DFT results

diamond cubic Si, complex of a substitutional Sn atom and a substitutional Sn atom
functional: HSE06
pairing energy for Fermi level at the valence band maximum (positive if bound): -0.09 eV
pairing energy for Fermi level in the middle of the gap (positive if bound): -0.09 eV
pairing energy for Fermi level at the conduction band minimum (positive if bound): -0.09 eV
pairing energy for neutral pair from neutral constituents (positive if bound): -0.09 eV

Sc₅Bi (space group Cmmm, no. 65)
functional: r²SCAN
mean atomic volume: 24.4 A^3/atom

Ca4MnTa3N8 (space group R-3m)
functional: r²SCAN
plasma energy ħω_p: 3.54 eV
Fermi velocity vF (rms): 4.84 ×10⁵ m/s
product of resistivity and mean free path: 20.7 ×10⁻¹⁶ Ω m²
ħω_p,min: 3.21 eV
ωp,max: 3.70 eV
ρλ along the most favorable axis: 19.1 ×10⁻¹⁶ Ω m²

MnSnOCl₂ (space group Cmcm, no. 63)
functional: r²SCAN+U+rVV10 shifted to the HSE06 gap
long-wavelength index of refraction: 2.11
high-frequency dielectric constant: 4.43
refractive index n (λ = 589 nm): 2.19
long-wavelength refractive-index anisotropy: 0.107
birefringence Δn at 589 nm: 0.120
V-number: 17

Sr2Sc2O5 (space group Cmcm)
functional: PBE0
theoretical smallest valence-to-conduction band separation at the same k-point: 5.67 eV
theoretical electronic band gap Eg with SOC included: 5.54 eV
ρ_calc: 4.64 g/cm^3
E_compound − E_competing phases: 82 meV per atom

C₁₄H₁₄ClNO₅ (space group P2₁, no. 4)
functional: HSE06
theoretical electronic band gap: 3.06 eV

Pb4SSe2Te (space group P2/m)
functional: r²SCAN
mean atomic volume: 30.1 A^3/atom

ZrSc₂Pt₃Pd₃In₃ (space group Imm2, no. 44), under biaxial strain of +2% in the (100) plane, other dimensions fixed
functional: r²SCAN
softest optical mode frequency at q = 0 (negative if unstable): 28.36 1/cm

Zr₆ZnSn₂ (space group P-62m, no. 189), tin-119 Mössbauer spectra
functional: r²SCAN
Sn isomer shift δ (vs. CaSnO₃ or SnO₂): 1.70 mm/s
tin quadrupole splitting Δ: -0.86 mm/s
electric field gradient (EFG) Vzz at tin nuclei: 10.3 ×10²¹ V/m²
quadrupole asymmetry parameter for tin: 0.00

KYTe₂ (space group R-3m, no. 166)
functional: r²SCAN
magnetic moment: 0.00 μB per atom

LaAlO₃ (space group R-3c, no. 167), Clᵢ diffusion, rhombohedral, charge state +1
functional: HSE06
migration energy (Em) for three-dimensional transport: 2.02 eV

CuGa₂Se₃I (space group Cm, no. 8)
functional: r²SCAN+rVV10
electron DOS effective mass: 0.21 mₑ
effective density of states in the conduction band at room temperature: 2.3e+18 cm^-3
CB1–CB2 separation: 0.32 eV
hole effective mass mh*: 0.82 mₑ
hole density-of-states effective mass: 2.5 mₑ
Nv at room temperature: 9.9e+19 cm^-3

Li₅AlF₈ (space group Pmc2₁, no. 26)
functional: HSE06
theoretical smallest valence-to-conduction band separation at the same k-point: 10.17 eV

HfAl₃Si (space group Pmmn, no. 59)
functional: r²SCAN
magnetic moment: 0.00 μB per atom

Cu₂Lu₂STe₃ (space group C2, no. 5), with the lattice vectors of Cu₂In₂STe₃
functional: PBEsol
softest optical mode frequency at q = 0 (negative if unstable): 15.86 1/cm

orthorhombic perovskite TbScO₃
functional: vdW-DF3-opt2
formation energy: -3.79 eV/atom

Ga7AlAs7Sb (space group R3m), neutral Al-on-As antisite (site 3 of 7), 48-atom cell, from the pure elements
functional: PBEsol
remark: doubtful
E_f: 3.20 eV

BaP8 (space group P-1), at 300 K
functional: r²SCAN
lattice thermal conductivity κL in the a direction: 3.0 W/m·K
b-axis lattice thermal conductivity: 3.2 W/m·K
LTC along the c-axis: 3.7 W/m·K

HoPd₂Ge₂ (space group I4/mmm, no. 139)
functional: r²SCAN
ε2^inter(3 eV): 9.1
ε2^inter(5 eV): 8.1

C12H17PS3 (space group P21)
functional: r²SCAN+rVV10
convex hull distance ΔE_hull: 104 meV per atom
crystal binding energy relative to isolated atoms: 4.48 eV/atom
ρ_calc: 1.44 g/cm^3

CaLaZn(1 0 0) surface (space group I4mm, no. 107), 9.0 Å thick film
functional: WC
DOS within ~0.2 eV of EF: 1.142 states/eV per atom

YTeAt (space group Pmmn, no. 59)
functional: r²SCAN+rVV10
mean atomic volume: 39.4 A^3/atom

LaMg₂Au₂Sn₂ (space group R-3m, no. 166)
functional: r²SCAN
Mg quadrupolar coupling magnitude: 5.27 MHz
position of the highest-frequency peak in the magnesium NQR spectrum: 1.58 MHz

Al₂SnTe (space group I-42d, no. 122)
functional: LDA
bulk elastic modulus: 48 GPa